First-principles data

- FeRh2Sn (I4/mmm): DFT-r2SCAN magnetic moment 1.04 μB per atom [experiment: saturation moment per atom 0.925 μB (tetragonally distorted Heusler, 4.2 K)]
- Ag2AlGaO4 (P-3m1), point defect Ga(Al), in equilibrium with the phases into which the crystal would decompose: r²SCAN with HSE06 band edges defect formation energy ΔHD,q (q = 0, EF = EV) 0.05 eV
- In2MgO6Sn (P-3m1): SOGGA11 (remark: doubtful) average high-frequency dielectric constant 5.041, polarization-averaged long-wavelength refractive index 2.245
- MoO6Sc2 (P42/mnm): r²SCAN+rVV10 electron band mass 2.80 m_e
- Mg3Se4Zn (P-43m), point defect V(Se)⁰, Se-rich: r²SCAN+rVV10 unrelaxed defect formation energy 4.78 eV, change in total magnetic moment 0.0 μB
- O6SZr (Pnma): DFT-r2SCAN shortest S–O distance 1.46 Å, O–O nearest-neighbor distance 1.50 Å, shortest Zr–O distance 2.12 Å
- Au4Cu2La (I4/mmm): DFT-r2SCAN atomic volume 18.5 Å3/atom
- Ba2MnUO6 (Fm-3m): r²SCAN+U magnetic moment 0.50 μB per atom
- glassy Si4N2O5, point defect Cu(Si), mean over sites: DFT-HSE06 (remark: this method missed its lab check in oxides; a learned potential made the glass; HSE06 spreads holes too much in silica) vertical CTL (-1 → -2) vs. VBM 3.63 eV, E_CBM − ε_vert(-1→-2) 1.85 eV, vertical CTL (-2 → -1) vs. VBM 1.47 eV, E_CBM − ε_vert(-2→-1) 3.95 eV
- pyrochlore scandium disilicate (Fd-3m): DFT-r2SCAN strong-absorption onset (α = 10 μm⁻¹) 5.234 eV, spectral reflectance at 589 nm 11.89 %, n(589 nm) 2.053, extinction coefficient at 589 nm 0.000, n(193 nm) 2.374 [experiment: Sc2Si2O7 (thortveitite, C2/m): refractive index 1.793 (single crystal, at 589 nm, middle principal value)]
- Br6CdCsRh (P312): r²SCAN+rVV10 formation energy per atom -1.02 eV per atom
- Ag2AlGaS4 (I-4): DFT (LDA) lowest ω_opt(Γ) (< 0 if imaginary) 36.61 cm-1
- As3GaRb6 (P21/m): r²SCAN+rVV10 shortest Ga–As distance 2.40 Å, Rb–Rb nearest-neighbor distance 3.39 Å, shortest Rb–As distance 3.44 Å
- F7NbSn (P21/m), hole transport: r²SCAN + spin-orbit coupling maximum power factor divided by relaxation time at room temperature 16 ×10¹⁰ W/(m K² s), maximum power factor divided by relaxation time at 600 K 24 ×10¹⁰ W/(m K² s), maximum power factor divided by relaxation time at 900 K 26 ×10¹⁰ W/(m K² s)
- BaS4Y2 (Cmcm), at 300 K: r²SCAN+rVV10 frequency at 50% cumulative lattice thermal conductivity for 100 nm grains 66 cm-1, frequency at 90% cumulative lattice thermal conductivity for 100 nm grains 168 cm-1
- BaSrNI (R-3m), (01-18) surface: r²SCAN+rVV10 surface energy per unit area 0.37 J/m²
- CoMgRuTa (F-43m): PET-OMat-S (machine-learned potential) bulk modulus B 186 GPa
- Ge2O7Tl2 (P21/c): an optimally tuned hybrid with spin-orbit coupling theoretical VBM–CBM gap 2.47 eV
- SrSn2Cl6·5H2O (C2/c), point defect F(O), site 4e at 0 0.22 0.25, in equilibrium with the phases into which the crystal would decompose: r²SCAN+rVV10 with HSE06 band edges defect formation energy ΔHD,q (q = +1, EF = EV) -0.18 eV, defect formation energy ΔHD,q (q = -1, EF = EV) 4.17 eV
- Pt2RhY5 (Pbam): DFT-r2SCAN (ρλ)_max (worst transport axis) 34.2 ×10⁻¹⁶ Ω m²
- Hf3SSeTe4 (P3m1), +0.8% biaxial strain in the (0001) plane: mTASK N(E) within ~0.2 eV of EF 0.057 states/eV per atom
- La3O3S (R-3): DFT-r2SCAN strongest IR peak position 290 cm-1, IIR of the strongest band 1816 km/mol, total integrated IR intensity 6937 km/mol, maximum polar LO phonon wavenumber 494 cm-1
- CuSi (Immm): DFT-PBEsol bulk modulus B 130 GPa
- As5Sc6Se (C2/m): DFT-r2SCAN formation energy per atom -1.67 eV per atom
- ZrPt6Zn (P4/mmm): DFT-r2SCAN real part of the relative permittivity at 633 nm 9.2, imaginary dielectric function ε2(633 nm) 31
- BiSSbTe2 (R3m): r²SCAN + spin-orbit coupling (remark: The undoped crystal's own electrons and holes change the coefficient by 10 μV/K or more up to 10¹⁸ per cm³ at 300 K, up to 10¹⁹ at 600 K and up to 10²⁰ at 900 K, and the second set's often at heavier doping and lower temperature too. Those values hang on the gap, and on giving electrons and holes the same relaxation time. r2SCAN usually makes a gap too narrow. HSE06 gives these bands a gap of 0.05 eV) conductivity-to-relaxation-time ratio (undoped, a direction, 600 K) 0.96 ×10¹⁸ per Ω m s, conductivity-to-relaxation-time ratio (undoped, a direction, 900 K) 3.0 ×10¹⁸ per Ω m s, relaxation-time-normalized electrical conductivity of the undoped crystal parallel to the c axis at 600 K 0.29 ×10¹⁸ per Ω m s, relaxation-time-normalized electrical conductivity of the undoped crystal parallel to the c axis at 900 K 0.82 ×10¹⁸ per Ω m s
- Pb2CrO5 (C2/m): DFT-r2SCAN DOS effective mass of electrons mde 2.29 m_e, DOS effective mass md* for holes 4.13 m_e, smallest vertical gap to the next band up among states near the conduction band edge 0.01 eV, m*e along the lightest axis 1.36 m_e, maximum directional electron effective mass 3.90 m_e, energy separation between the CBM and the opposite-spin conduction band edge 0.00 eV
- Ga2MgSn (P4/mmm): DFT-r2SCAN unscreened Drude plasma energy 9.77 eV, smallest eigenvalue of the unscreened plasma frequency tensor 9.71 eV, lowest-energy plasmon 13.42 eV, Q_LSP (−ε′/ε″) at 633 nm 1.9, fraction of incident sunlight absorbed by an opaque specimen 12 %, visible transmittance T_vis at a film thickness of 10 nm 13 %
- Au(110)/PrNbO4(010) Schottky contact, coincidence cell 3: r²SCAN+rVV10 with HSE06 band edges (remark: this method failed a lab check: a barrier's change between two metals on one substrate; 4f levels left out) Ec − EF at the interface 1.60 eV, EF − Ev at the interface 3.64 eV
- AlCo2Mn (P42/mmc): PET-OMat-S (machine-learned potential) atomic volume 11.5 Å3/atom
- C6H12CuN2O4 (P21/c): r²SCAN+rVV10 Bader partial charge averaged over N sites -1.11 e, Bader partial charge averaged over H sites 0.12 e, Bader partial charge averaged over Cu sites 1.16 e, Bader partial charge averaged over C sites 0.78 e, Bader partial charge averaged over O sites -1.25 e
- Ba2CrO6Pu (Fm-3m): r²SCAN+U Bader partial charge averaged over Ba sites 1.58 e, Bader partial charge averaged over Cr sites 1.88 e, Bader partial charge averaged over Pu sites 2.53 e, Bader partial charge averaged over O sites -1.26 e